First-principles data

| formula | space group | system | theory | result |
|---|---|---|---|---|
| Rb2CdSnTe4 | I-42m | - | DFT (PBEsol) | softest optical mode frequency at q = 0 (negative if unstable) 35.23 cm^-1 |
| Pt₄CaSb₂ | P4₂/mnm | - | r2SCAN meta-GGA | bare plasma frequency ωpl 3.53 eV; root-mean-square Fermi velocity 4.76 ×10⁵ m/s; resistivity–mean free path product (ρλ) 20.6 ×10⁻¹⁶ Ω m²; minimum plasma frequency 3.32 eV; ħω_p (max) 3.90 eV; resistivity scaling figure of merit ρλ for the best axis 18.5 ×10⁻¹⁶ Ω m² |
| cubic Ca₃AsN | - | - | r2SCAN meta-GGA | Pugh ratio (K/G) 1.17; longitudinal sound velocity vL 6.60 km s⁻¹; sound velocity vT (shear mode) 4.18 km s⁻¹; Debye velocity 4.60 km s⁻¹; ΘD 494 K; minimum phonon thermal conductivity 1.1 W m-1 K-1 |
| Be₂KF₅ | C2 | +1% uniaxial strain along [001] | HSE06 hybrid DFT | cell length a 8.055 Å; unit-cell edge length b 4.497 Å; lattice parameter c 6.134 Å; mass per unit volume 2.279 g/cm^3; ⟨dNN⟩ 1.675 Å; shortest F–neighbor distance in the first coordination shell 1.491 Å |